Computed values

Q: What does r2SCAN+U give for Li4Ni4FeO9 [C2/m]?
A: The total spin moment is 10.00 μB per formula unit.

Q: What does HSE06+D3 give for Ge2N4Ti [R-3m]?
A: The total spin moment is 0.00 μB per formula unit.

Task: estimate the r2SCAN result for FeGa4LaNi8 [I4/mcm].
Answer: total spin moment 0.00 μB per formula unit

Task: estimate the r2SCAN result for GeO6PtSr2 [Fm-3m].
Answer: total spin moment 0.00 μB per formula unit

Q: What does r2SCAN give for LuMg4Rh4Sc [P4/mmm]?
A: The total spin moment is 0.00 μB per formula unit.

Task: estimate the HSE06+D3 result for CdLi2SiTe4 [Pmn21].
Answer: total spin moment 0.00 μB per formula unit

Task: estimate the rev-vdW-DF2+SOC result for Mo3S8V [P-6m2].
Answer: total spin moment 0.69 μB per formula unit

Task: estimate the r2SCAN result for SnTb2Te [I41/amd] (remark: 4f moments left out).
Answer: total spin moment 0.00 μB per formula unit

Task: estimate the r2SCAN+rVV10 result for LaPbPd2 [Pmma].
Answer: total spin moment 0.00 μB per formula unit

Q: What does r2SCAN+rVV10 give for S3Se3Zr2 [Pm]?
A: The total spin moment is 0.00 μB per formula unit.

Task: estimate the r2SCAN result for BiPd2Sn3 [R3m].
Answer: total spin moment 0.00 μB per formula unit

Task: estimate the r2SCAN+U result for Cr3Mg2O8Sc [C2].
Answer: total spin moment 0.00 μB per formula unit

Task: estimate the HSE06 result for Ca8Mn8O32Si7Ti [Cm].
Answer: total spin moment 0.00 μB per formula unit

Q: What does r2SCAN give for NiPt4Rh3 [I4/mmm]?
A: The total spin moment is 4.5 μB per formula unit.

Task: estimate the r2SCAN result for CMn3Sn [Pm-3m].
Answer: total spin moment 0.00 μB per formula unit

Q: What does r2SCAN give for Cu6SiZn [P-6m2]?
A: The total spin moment is 0.00 μB per formula unit.